{"formula": "delafossite CuLaO2", "sg": "R-3m, rhombohedral", "xc": "revPBE0", "unit cell volume (hexagonal axes, 12 atoms) [Å³]": 219.6}
{"formula": "MgSn5", "sg": "Cmmm", "xc": "PET-OMat-S (machine-learned potential)", "cell volume V (Z = 2) [Å³]": 320.6}
{"formula": "Zr2SSeTe2", "sg": "P3m1, trigonal", "xc": "HSE06+D3(BJ)", "volume of the conventional unit cell [Å³]": 301.6, "number of formula units Z": 2, "volume per atom [Å³]": 25.14}
{"formula": "Au2Pt3", "sg": "P-3m1, trigonal", "xc": "DFT (PBEsol)", "conventional cell volume (Z = 1) [Å³]": 78.94}
{"formula": "Mo2Fe2CoMgO8", "sg": "C2/m, monoclinic", "xc": "r2SCAN+U", "unit cell volume (Z = 2) [Å³]": 315.6}
{"formula": "Mg3YCs2F12", "sg": "R-3m, rhombohedral", "xc": "DFT (r2SCAN)", "volume of the unit cell (hexagonal axes, Z = 3) [Å³]": 895.3}
{"formula": "Ni4GeTe2", "sg": "R-3m, rhombohedral", "xc": "DFT (PBEsol)", "unit cell volume (hexagonal axes, 21 atoms) [Å³]": 350.5}
{"formula": "FeTaTe2", "sg": "P3m1, trigonal", "xc": "rVV10", "unit-cell volume (4 atoms) [Å³]": 99.60, "volume per atom [Å³]": 24.90}